Computed values

compound; space group; system; method; magnetic moment per atom [μB per atom]
tetragonal Ti2CrMo; P4/mmm; -; rMS-RPBEl; 0.67
trigonal BiGeTe3; P-31m; -; r2SCAN+rVV10; 0.00
tetragonal ScRu4ZnGa2; P4/mmm; -; DFT (r2SCAN); 0.24
cubic MnAl; Pm-3m; +1.5% uniaxial strain along [111]; PBEsol+SOC; 0.93
BiWO4; P21/c; -; r2SCAN+U; 0.17
monoclinic Li2Cu2PoO6; C2/m; -; DFT (r2SCAN); 0.00
Ag2CoI4; P-42m; spins up-up-down; sX-LDA; 0.14
tetragonal FeAl; P4/mmm; -; DFT (r2SCAN); 0.00
Fe6Co5Ir; Immm; -; DFT (r2SCAN); 2.37
tetragonal V2CrFe; P4/mmm; -; DFT (r2SCAN); 0.15
orthorhombic Fe3In2B2; Cmmm; spins ferromagnetic; DFT (r2SCAN); 0.78
tetragonal AgGa3Cr8Se16; P-4m2; -; DFT (r2SCAN); 0.91
trigonal Ba3GaPu2O9; P3; -; r2SCAN+U; 0.47
trigonal Ga15SbS16; P3m1; -; HSE06+D3; 0.00
Tl3Mn2SnF9; P-3m1; -; r2SCAN+U; 0.00
trigonal RbMnAsCl6; P312; -; r2SCAN+U+rVV10; 0.00
tetragonal ErMn2Ge2; I4/mmm; -; HSEsol; 2.01
hexagonal Y2MoRu3; P63/mmc; -; r2SCAN+rVV10; 0.00
rhombohedral Ni2PtCu3; R-3m; -; DFT (r2SCAN); 0.21
rhombohedral Ta2V3Mn; R-3m; -; DFT (r2SCAN); 0.00
hexagonal Zr6FeTe2; P-62m; -; DFT (r2SCAN); 0.15
tetragonal CrPt6Bi; P4/mmm; -; DFT (PBEsol); 0.43
cubic Cs3TbF6; Fm-3m; -; B1WC; 0.60
orthorhombic Mg4Sc4CoNi; Cmmm; -; PBEsol+SOC; 0.03